Calculated properties

| formula | symmetry | system | experimental value | functional | result |
|---|---|---|---|---|---|
| La₂NiSb | #62 | - | - | PBEsol+DMFT | electronic heat capacity coefficient γ 9.508 mJ/(mol K²) |
| TaMoS4 | Pc | - | - | PBEsol+DMFT | electronic heat capacity coefficient γ 5.970 mJ/(mol K²) |
| BaZnSn₃ | #107 | - | - | r2SCAN meta-GGA | energy above hull 43 meV/atom; cohesive energy 3.06 eV/atom; states at Fermi level 0.35 per eV per atom; unenhanced Sommerfeld coefficient 4.10 mJ/(mol K²); density 6.47 g/cm³; formation energy with spin-orbit coupling -0.400 eV/atom |
| K₂LaPaSe₄ | #10 | - | - | r2SCAN+rVV10 | energy above hull 31 meV/atom; cohesive energy 4.78 eV/atom; states at Fermi level 0.34 per eV per atom; unenhanced Sommerfeld coefficient 6.48 mJ/(mol K²); density 5.18 g/cm³; formation energy with spin-orbit coupling -1.804 eV/atom |
| AuAsS | Pca21 | - | - | r2SCAN+rVV10 | vibrational entropy (50 K) 15.9 J/(mol K); vibrational entropy (100 K) 39.0 J/(mol K); vibrational entropy (200 K) 76.5 J/(mol K); vibrational entropy (298 K) 103.2 J/(mol K); vibrational entropy (600 K) 153.0 J/(mol K); vibrational entropy (1000 K) 190.8 J/(mol K) |
| CoNi | #129 | 4:4 superlattice | - | PBEsol+DMFT | electronic heat capacity coefficient γ 27.16 mJ/(mol K²) |
| ZnMn₂GaO₆ | #1 | - | - | r2SCAN+U | isochoric heat capacity (50 K) 18 J/(mol K); isochoric heat capacity (100 K) 64 J/(mol K); isochoric heat capacity (200 K) 144 J/(mol K); isochoric heat capacity (298 K) 188 J/(mol K); isochoric heat capacity (600 K) 231 J/(mol K); isochoric heat capacity (1000 K) 242 J/(mol K) |
| Nb₂Ni₃Ga | #194 | - | - | r2SCAN meta-GGA | energy above hull 23 meV/atom; cohesive energy 5.28 eV/atom; states at Fermi level 0.90 per eV per atom; unenhanced Sommerfeld coefficient 12.78 mJ/(mol K²); density 8.96 g/cm³ |
| B1 CaSe | - | - | heat capacity = 11.5 cal/(mol K) (298.15 K), standard entropy = 67 J/(mol K) (B1, 298.15 K) | r2SCAN meta-GGA | mean linear thermal expansion coefficient at 300 K 14.09 10⁻⁶/K; mean Grüneisen parameter at 300 K 1.462; heat capacity at constant pressure at 300 K 48.40 J/(mol K); entropy at 298.15 K 68.98 J/(mol K) |
| YSc₅Sb₆ | #12 | - | - | r2SCAN+rVV10 | energy above hull 9 meV/atom; cohesive energy 4.68 eV/atom; states at Fermi level 0.14 per eV per atom; unenhanced Sommerfeld coefficient 4.0 mJ/(mol K²); density 5.58 g/cm³; formation energy with spin-orbit coupling -1.168 eV/atom |
| Pd₄Ag | #166 | +1% [112̄0] uniaxial strain | - | PBEsol+DMFT | electronic heat capacity coefficient γ 21.880 mJ/(mol K²) |
| RhGaSb | #216 | - | - | r2SCAN meta-GGA | energy above hull 118 meV/atom; cohesive energy 4.05 eV/atom; states at Fermi level 0.38 per eV per atom; unenhanced Sommerfeld coefficient 2.64 mJ/(mol K²); density 8.50 g/cm³; formation energy with spin-orbit coupling -0.436 eV/atom |